First-principles data

[r2SCAN+rVV10] C15H12BF4N3O (P-1, No. 2): cell volume (Z = 2) = 655.2 Å³
[r²SCAN] BaPbZr2O6 (Imm2, No. 44): conventional cell volume (20 atoms) = 295.9 Å³
[r2SCAN+rVV10] BaYAlSe4 (P21/m): unit cell volume (14 atoms) = 387.0 Å³
[PBEsol] YCrF6 (R-3, No. 148): cell volume (hexagonal axes) = 400.6 Å³, number of atoms in the cell = 24, volume per atom = 16.69 Å³
[MACE-MPA-0 (machine-learned potential)] hafnium(IV) silicate (HfSiO4) (Ima2, No. 46): volume of the conventional unit cell (24 atoms) = 612.2 Å³
[r2SCAN+U] MgZnNiTi3O9 (P3, No. 143): unit cell volume (30 atoms) = 307.2 Å³
[vdW-DF-C09] CoAgSi2 (Pmn21, No. 31) (remark: doubtful: it relaxed to a cell whose proportions differ from the given one's by over 8%): unit-cell volume = 112.5 Å³, number of atoms in the cell = 8
[PBE] La3InC (Pm-3m, No. 221): volume of the conventional unit cell = 146.1 Å³, number of atoms in the cell = 5